Within r2SCAN meta-GGA, Mg3Pt4Sn (space group I4/mmm) is found to have a bulk modulus of 147 GPa.
C16H14CdN6S4 (space group P-1) was studied in r2SCAN+rVV10, where its bulk modulus equals 16 GPa.